Calculated properties

DFT-r2SCAN predicts that SrLaNb2O8 (I-4) has an E_hull of 119 meV per atom, an energy of cohesion of 6.50 eV/atom, a density of states at the Fermi level of 0.59 per eV per atom, a bare electronic specific heat coefficient γ of 16.7 mJ/(mol K²) and a D_calc of 5.23 g cm⁻³.

r2SCAN+rVV10, harmonic, at constant volume gives CaP2O6N2H6 (P-3) a harmonic phonon specific heat C_ph at 298 K using the r2SCAN functional of 202 J/(mol K).

PET-OMAD-S (machine-learned potential) gives Ti3AlN4 (Pm-3m) an average linear CTE at 300 K of 2.825 ppm/K, an overall Grueneisen parameter (T = 300 K) of 0.738, an isobaric heat capacity at 300 K of 143.92 J/(mol K) and an entropy at 298.15 K of 112.64 J/(mol K).

DFT-r2SCAN gives Mg5GaSn (P4/mmm) an E_hull of 47 meV per atom, an energy of cohesion of 2.23 eV/atom, a density of states at the Fermi level of 0.26 per eV per atom, a bare electronic specific heat coefficient γ of 4.27 mJ/(mol K²), a D_calc of 3.34 g cm⁻³ and a SOC-corrected formation energy of -0.136 eV/atom.